Calculated properties

At the r²SCAN with HSE06 band edges level, a Hg vacancy defect (VHg) in tetragonal Ag2HgSiS4 in I-42m shows a transition level above valence band (+2/0) of 0.14 eV, a transition level below conduction band (+2/0) of 1.39 eV, a transition level above valence band (0/-2) of 0.37 eV and a transition level below conduction band (0/-2) of 1.16 eV.
According to GGA-PBEsol, tetragonal francium rubidium tantalum oxide FrRb2TaO4 in I-42m (under biaxial strain of -2% in the (001) plane) has a lowest optical phonon at the zone centre (negative if imaginary) of -47.55 cm⁻¹, a mean electronic relative permittivity of 2.922, a long-wavelength refractive index (mean over directions) of 1.709 and a birefringence (extraordinary less ordinary index) of -0.019.
At the r²SCAN level, HfCu4Zn8 in I4/mmm shows a resistivity times mean free path along worst axis of 15.0 ×10⁻¹⁶ Ω m².
According to the study of doping limits (r²SCAN+rVV10, against HSE06's band edges), CuMg2InS4 in I-42m has a n-type doping limit below the conduction-band bottom of 0.58 eV, a p-type doping limit above the valence-band top of 0.86 eV and a lower doping limit of 0.58 eV.
According to r²SCAN+rVV10+SOC, rhombohedral Ba-Au-Cu-Al compound Ba2AuCuAl6 in R-3m has a density of states within about 0.2 eV of the Fermi level of 0.316 states/eV per atom.
At the PBE0 level, orthorhombic barium orthosilicate in Pnma shows a formation energy of -3.1 eV/atom. In the lab, it shows a formation enthalpy of -2287.8 kJ/mol (298 K).
At the HSE06+SOC level, the interface of GaAs0.9375Sb0.0625 with Cd0.3125Mg0.6875S (substrate: Ge(110)) shows a hole barrier from the first layer into the second of 2.233 eV, a theoretical first layer's gap of 1.147 eV and a theoretical second layer's gap of 3.523 eV.
At the HSE level, tetragonal Ag2MnGeS4 in I-4 shows an electronic permittivity of 5.71, a refractive index of 2.39, a birefringence of 0.032, a reflectance below the gap of 0.168 and an electronic polarisability of 25.8 Å³ per formula unit.
At the r²SCAN level, Np-237 Mossbauer data on trigonal cesium sodium neptunium oxide Cs3NaNp2O9 in P-3m1 shows an isomer shift against NpAl2 (Np) of -76 mm/s, a quadrupole coupling (Np) of 47.19 mm/s, a field gradient Vzz (Np) of 24.1 ×10²¹ V/m² and a field gradient's asymmetry (Np) of 0.00.
According to r²SCAN+rVV10, orthorhombic sodium beryllium selenide Na2BeSe2 in Ibam has a formation energy of -1.1 eV/atom.
At the r²SCAN+rVV10 level, the (0001) surface of HgAs2 in P-3m1 (ending in Hg over As and, on the other side, ending in As over As) shows a mean surface energy of 0.19 J/m², a cleavage energy of 24.2 meV/Å² and a mean tensile surface stress averaged over directions of 0.1 N/m.
According to r²SCAN, double perovskite Ba2ZnOsO6 has a shear modulus of 61.5 GPa, a Young's modulus of 161 GPa, a Poisson ratio of 0.31, a density of 7.85 g/cm³, a hydrostatic bulk modulus of 144 GPa and a universal anisotropy index of 0.85.
According to HSE, mobile electrons in triclinic cerium hafnium oxide CeHf7O16 in P-1 (remark: The electrons are so heavy that they may hop rather than move in bands, which the calculation assumes) has a Seebeck coefficient at 600 K (doping 1e+18 per cm³) of -816 μV/K, a Seebeck coefficient at 600 K (doping 1e+19 per cm³) of -617 μV/K, a Seebeck coefficient at 600 K (doping 1e+20 per cm³) of -419 μV/K and a Seebeck coefficient at 600 K (doping 1e+21 per cm³) of -220 μV/K.
At the r²SCAN+U level, cubic gallium vanadium fluoride GaVF3 in Pm-3m shows an energy above hull of 194 meV/atom and a density of 4.19 g/cm³.
According to r²SCAN, tetragonal Ti-Cu compound Ti3Cu4 in I4/mmm has a lattice constant a of 3.116 Å, a lattice constant c of 19.82 Å, a density of 6.866 g/cm³, a mean distance to the nearest neighbour of 2.576 Å, a shortest distance from Ti to its first shell of neighbours of 2.611 Å and a longest distance from Ti to its first shell of neighbours of 3.145 Å. In experiments on it, a = 3.126 Å (Ti3Cu4 type).
According to r²SCAN, monoclinic Pd-Pt-In compound Pd3Pt2In in P2_1/m has a field gradient Vzz (In) of 1.74 ×10²¹ V/m², a field gradient's asymmetry (In) of 0.54, a quadrupole coupling size (In) of 32.5 MHz and a highest NQR line (In) of 5.28 MHz.